First-principles data

| compound | symmetry | case | functional | remark | result |
|---|---|---|---|---|---|
| H3Se2 | P1 | - | r2SCAN+D3(BJ) | - | V/N 16.4 Å^3/atom |
| Au3SbS3 | R3c | for T = 300 K | r2SCAN | - | wavenumber below which modes carry 50% of the heat in a polycrystal with 100 nm grains 29 1/cm; wavenumber below which modes carry 90% of the heat in a polycrystal with 100 nm grains 92 1/cm |
| HfTa2NbC4 | Pmmm | - | PBEsol | - | elastic-constant Debye temperature TD 625.5 K |
| Ni2GaSeS2 | P1 | - | r2SCAN | - | E_hull 54 meV per atom; cohesive energy 3.95 eV atom⁻¹; density ρ 4.89 g/cc |
| Ni3Ir | Pnma | - | r2SCAN | - | plasma frequency 3.60 eV; r.m.s. Fermi speed 2.51 ×10⁵ m/s; ρ0 × λ 12.0 ×10⁻¹⁶ Ω m²; ωp,min 2.97 eV; ħω_p (max) 4.52 eV; ρ0λ along the best axis 8.79 ×10⁻¹⁶ Ω m² |
| Sn7Se74S19 glass (at.%) | - | - | r2SCAN with HSE06's shift | a learned potential made the glass | refractive index (1550 nm) 2.519 |
| CePaN2Se | I4mm | - | r2SCAN | - | Js 0.12 T; P(EF) 95 % |
| V4TcO8 | R3m | - | r2SCAN | - | density ρ 5.33 g/cc; energy above the convex hull of competing phases 155 meV per atom; cohesive energy 5.97 eV atom⁻¹ |
| BaYSi4N7 | P63mc | at 300 K | r2SCAN | - | a-axis lattice thermal conductivity of a single 100 nm grain 5.2 W/(m·K); lattice thermal conductivity κL of an individual 100 nm crystallite along the b axis 5.2 W/(m·K); phonon thermal conductivity in the c direction inside one 100 nm grain 5.4 W/(m·K) |
| SnGe2O6 | C2/c | - | r2SCAN | - | hole effective mass at 2° from the normal to the ab plane 1.9 m_e; hole effective mass along the b axis 5.3 m_e; effective hole mass along a direction 2° from the a axis 11 m_e |
| BaCa2Ga | Cmcm | - | r2SCAN | metallic, and in good metals electrons carry most of the heat | bulk/shear modulus ratio 1.65; longitudinal wave velocity 3.43 km/s; transverse sound velocity 1.99 km/s; vm 2.21 km/s; θ_Debye 196 K; κph,min 0.37 W/(m·K) |
| CsRb2AsF6 | R3 | - | CAM-B3LYP | without LO-TO splitting | maximum zone-center phonon frequency (no LO-TO splitting) 513 1/cm |